First-principles data

Q: What does HSE give for Se on Si's site next to interstitial O in diamond cubic Si in Fd-3m?
A: The total spin moment for q = +2 is 0 μ_B, the total spin moment for q = +1 is 1 μ_B and the total spin moment for q = 0 is 0 μ_B.

Q: What does r²SCAN give for NaCu3F8 in P-1, No. 2?
A: The E_hull is 0.0 meV per atom, the cohesive energy is 3.66 eV per atom and the density is 4.38 g/cc.

Q: What does r2SCAN+U give for Ca2CuTaO6 in P21/c, No. 14?
A: The largest atomic magnetic moment is 1.02 μ_B, the μ_0M is 0.00 T and the min(E_non-FM) − E_FM is -40 meV per magnetic atom.

Task: estimate the r2SCAN+rVV10 result for RbCrP2Se4S3 in C2, No. 5.
Answer: magnitude of C_Q(Cr) 1.52 MHz, Cr NQR frequency ν_NQR (highest line) 0.760 MHz, V_zz(P) 3.24 ×10²¹ V/m² and EFG asymmetry (P) 0.19

Q: What does r²SCAN give for Ca2Co3Rh2B4 in Fmmm (remark: metallic, and in good metals electrons carry most of the heat)?
A: The Pugh's ductility index (B/G) is 1.59, the P-wave velocity V_P is 6.96 km s⁻¹, the S-wave velocity V_S is 4.07 km s⁻¹, the average sound velocity is 4.51 km s⁻¹, the θ_D is 587 K and the minimum lattice thermal conductivity κ_min is 1.6 W m⁻¹ K⁻¹.

Task: estimate the PBEsol+DMFT result for the (111) surface of Mn8N in Fm-3m (12.4 Å film).
Answer: largest long-lived d-shell local moment in the paramagnetic state 2.936 μ_B and maximum instantaneous local moment of a d shell 3.300 μ_B

Task: estimate the r²SCAN result for ZnZrF6 (zinc fluorozirconate) in R-3, No. 148.
Answer: lowest zone-centre optic mode frequency (negative when imaginary) 81.44 1/cm, average high-frequency dielectric constant 2.220, direction-averaged n(0) 1.490 and birefringence (n_e − n_o) 0.008

Q: What does BLYP give for TiNiSn (titanium nickel stannide) in F-43m, No. 216 (keeping the ZrNiSn lattice)?
A: The magnetic moment is 0.00 μB per atom.

Task: estimate the r²SCAN result for Sr3In3Al in C2/m, No. 12.
Answer: ⟨q_Bader⟩(Sr) 1.32 e, ⟨q_Bader⟩(In) -1.28 e and ⟨q_Bader⟩(Al) -0.13 e

Q: What does r²SCAN give for Ag2GaSbS4 in Pmn21, No. 31?
A: The P_s is 53.9 μC/cm2, the ferroelectric switching barrier (upper bound) is 84.9 meV per atom, the polar well depth ΔE per atom (upper bound) is 84.9 meV per atom, the upper bound on the theoretical polarization switching field is 22.6 MV/cm and the energy of the nonpolar reference structure relative to the polar phase is 84.9 meV per atom.

Q: What does r²SCAN give for an isolated Pt solute atom in η2-CuAl in C2/m, No. 12 (remark: it replaces Cu; with a chemical potential of -0.32 eV for the replaced atom)?
A: The E_sol relative to the pure solute element is -2.20 eV.

Task: estimate the r2SCAN+DMFT at 600 K with a fixed double counting result for L10 MnIr in P4/mmm (double counting: fixed, bands: r2scan, kelvin: 600).
Answer: minimum of the magnetic-ion character at the VBM and at the CBM (DMFT, 0 if gapless or if the gap is set by a wide band) 0.00 % and average long-lived magnetic moment of the Mn atoms from DMFT 2.34 μ_B